Calculated properties

formula	symmetry	method	result
Mg6SSe6Sn	R3m	GGA-PBEsol	unit cell volume (hexagonal axes, 42 atoms) 871.7 Å³; volume per atom 20.75 Å³
GeMoSi	I4mm	GGA-PBEsol	unit cell volume 84.23 Å³; number of atoms in the cell 6; volume per atom 14.04 Å³
MoSi2-type Ti2Pd	I4/mmm	LDA	unit cell volume (Z = 2) 90.57 Å³
mackinawite (FeS)	P4/nmm	r2SCAN+rVV10	unit cell volume 63.14 Å³; number of atoms in the cell 4
FeOSe	P2_1/c	SOGGA	unit cell volume 138.0 Å³; number of formula units Z 4
Ca(SCN)2·2H2O	Pnma	r2SCAN+rVV10	unit cell volume (52 atoms) 705.1 Å³
CoGe2MnTh	I-4m2	r²SCAN	unit cell volume 177.5 Å³; number of atoms in the cell 10
C4MnSc3	Immm	r²SCAN	unit cell volume 182.6 Å³; number of formula units Z 2